DFT results

With r2SCAN, we obtain for Mn2NbS6 in C2/m an energy of formation of -0.88 eV per atom.

With HSE06, we obtain for C$_{13}$H$_{15}$N$_5$O$_2$S in #2 a theoretical band gap of 3.88 eV.

With r2SCAN shifted to the HSE06 gap, we obtain for BiCuW$_2$O$_8$ in #2 a refractive index at long wavelengths of 2.37, an electronic permittivity of 5.63, a refractive index at 589 nm of 2.56, a birefringence at long wavelengths of 0.336, a birefringence at 589 nm of 0.486 and an onset of direct absorption at 1 per μm of 2.56 eV.

With r2SCAN, we obtain for Y$_2$Mo$_2$Ge$_2$C in #12 an elastic constant (C44) of 105 GPa, an elastic constant (C55) of 72.9 GPa, an elastic constant (C66) of 73.2 GPa, an elastic constant (C15) of 26.8 GPa, an elastic constant (C25) of 1.6 GPa and an elastic constant (C35) of -4.9 GPa.

Calculations on PdTl$_2$ (1 0 1) in #140 (10.9 Å film) with r2SCAN+SOC yield a work function of 3.99 eV.

Calculations on CdZn$_2$S$_3$ in #9 (temperature: 300) with Boltzmann equation in the hybrid HSE06 yield a mean lattice thermal conductivity at 300 K by the Boltzmann equation in HSE06 of 12.02 W/(m K), a lattice thermal conductivity in its worst direction at 300 K by the Boltzmann equation in HSE06 of 11.29 W/(m K), a ratio of the best direction's lattice thermal conductivity to the worst's at 300 K by the Boltzmann equation in HSE06 of 1.14, a mean width of the phonons, as a share of their frequency, at 300 K by the Boltzmann equation in HSE06 of 1.47 % and a share of the lattice thermal conductivity that is tunnelling between modes at 300 K by the Boltzmann equation in HSE06 of 1.12 %.

Calculations on TiNbPd in #129 with r2SCAN yield an elastic constant (C11) of 210 GPa, an elastic constant (C12) of 126 GPa, an elastic constant (C13) of 132 GPa, an elastic constant (C33) of 232 GPa, an elastic constant (C44) of 37.0 GPa and an elastic constant (C66) of 77.2 GPa.

With r2SCAN, we obtain for Sc$_4$Fe$_3$Ga$_{16}$ in #123 a largest atomic moment of 1.96 μB, a magnetisation of 0.00 T, a size of the spin polarisation at Fermi level of 0.00 % and a lead of parallel spins over the best other order of -75 meV per magnetic atom.

With r2SCAN+rVV10, we obtain for Fd-3m C(100) on Cmcm Sr3Sn2O7(100) a shortest distance across of 1.25 Å.

With N12, we obtain for NpFe$_2$Si$_2$ (1 0 0) in #139 (3.9 Å film) (remark: doubtful: it includes the strain energy of another functional's geometry) a surface energy of 2.38 J/m².

With r2SCAN+U, we obtain for FeVF4 in Cmmm a volume of 12.3 Å³ per atom.

Calculations on C$_{14}$H$_{18}$Cu$_2$N$_2$O$_{14}$ in #2 with r2SCAN+rVV10 yield an electrons per atom (filled shells, N 2p) of 3.2, a band centre from the valence band top (filled shells, N 2p) of -5.63 eV, an electrons per atom (filled shells, H 1s) of 0.5, a band centre from the valence band top (filled shells, H 1s) of -7.22 eV, an electrons per atom (filled shells, Cu 3d) of 9.2 and a band centre from the valence band top (filled shells, Cu 3d) of -2.08 eV.

Calculations on CuNiCoSnS$_4$ in #3 with r2SCAN+rVV10 yield a volume of 18.7 Å³ per atom.

With PBEsol, we obtain for a (100)-oriented slab of diiron trioxide (about 10 Å thick, with Al for the outermost Fe) a net moment of 0.27 μB per atom.

Calculations on Fm-3m SrO(100) on C2/c BiVO4(010) with r2SCAN+rVV10 yield a work of separation of 0.927 J/m², a shortest distance across of 2.38 Å and an interface dipole of -3.11 eV.

Calculations on La$_3$NiGa$_{10}$ in #47 with r2SCAN yield an absorption of a small sphere in water (400 to 700 nm) of 12 μm²/μm³ and an absorption of a small sphere in water (700 to 1350 nm) of 4.3 μm²/μm³.